{"compound": "FeNb₄₈Si₁₅", "space_group": "P1, No. 1", "method": "r2SCAN", "remark": "the magnetic order is undecided", "total magnetic moment per formula unit [μB]": 0.00}
{"compound": "AgCo₄Nb", "space_group": "F4̄3m, No. 216", "method": "HSE06", "total spin moment per formula unit [μB]": 6.12}
{"compound": "B₂SiTiW₄", "space_group": "I4/mcm, No. 140", "method": "r2SCAN", "net magnetisation per formula unit [μB]": 0.00}
{"compound": "B₂Fe₅", "space_group": "Cmmm, No. 65", "method": "HSE06", "magnetic moment [μB per formula unit]": 12.91}
{"compound": "Ag₂CeO₂Se₂U", "space_group": "P4mm, No. 99", "method": "r2SCAN", "magnetic moment [μB per formula unit]": 3.95}
{"compound": "Co13Al11", "space_group": "P4/mmm", "method": "r2SCAN", "net moment [μB/formula unit]": 5.60}
{"compound": "B₆Ti₂W", "space_group": "P6/mmm, No. 191", "method": "PBE", "total spin moment [μB per formula unit]": 0.00}
{"compound": "CMgO₅Si", "space_group": "Pmmn, No. 59", "method": "r2SCAN+rVV10", "net magnetic moment [μB per formula unit]": 0.00}
{"compound": "Ra2BiCuSe4", "space_group": "Cmc21", "method": "r2SCAN+rVV10", "net moment per formula unit [μB]": 0.00}
{"compound": "FeO₃V", "space_group": "R3̄, No. 148", "method": "PBE+U", "magnetic moment [μB/formula unit]": 3.0}
{"compound": "Al₄Y", "space_group": "Cmmm, No. 65", "method": "r2SCAN", "magnetic moment per formula unit [μB]": 0.00}
{"compound": "SbTeY", "space_group": "P4/nmm, No. 129", "method": "r2SCAN", "net magnetic moment [μB per formula unit]": 0.00}
{"compound": "FeLiO₆Sn₂", "space_group": "R3, No. 146", "method": "r2SCAN+rVV10", "remark": "not the ground state", "total magnetic moment [μB per formula unit]": 5.0}
{"compound": "cubic MnO₃Sr", "method": "r2SCAN", "magnetic moment per formula unit [μB]": 0.00}
{"compound": "C36 MgNi₂", "space_group": "P6₃/mmc, No. 194", "method": "r2SCAN", "remark": "the magnetic order is undecided", "net magnetic moment [μB per formula unit]": 0.54}
{"compound": "Ba₂IrMgO₆", "space_group": "P6₃mc, No. 186", "method": "r2SCAN", "remark": "the magnetic order is undecided", "total magnetic moment [μB per formula unit]": 0.00}
{"compound": "CuGaPb2", "space_group": "I4/mcm", "method": "r2SCAN", "magnetic moment [μB/formula unit]": 0.00}
{"compound": "Gd2Ag2In", "space_group": "P4/mbm", "method": "PBE+U", "remark": "another spin order may be lower", "total spin moment [μB per formula unit]": 15.16}
{"compound": "Mg4TiN4", "space_group": "Cmcm", "method": "r2SCAN", "net moment [μB/formula unit]": 0.00}
{"compound": "W2O3Cl6", "space_group": "Cmm2", "method": "r2SCAN+D4", "total spin moment [μB/formula unit]": 0.00}
{"compound": "K2CuNbSe4", "space_group": "Fddd", "method": "HSEsol", "total spin moment per formula unit [μB]": 0.00}
{"compound": "Ge₂Ir₂U", "space_group": "P4/nmm, No. 129", "method": "HISS", "remark": "not the ground state", "magnetic moment [μB per formula unit]": 2.37}
{"compound": "Ag₂InSnY₂", "space_group": "P3m1, No. 156", "method": "r2SCAN+rVV10", "total spin moment per formula unit [μB]": 0.00}
{"compound": "CdFe₂V", "space_group": "Fm3̄m, No. 225", "method": "LDA", "remark": "another spin order may be lower", "magnetic moment per formula unit [μB]": 0.99}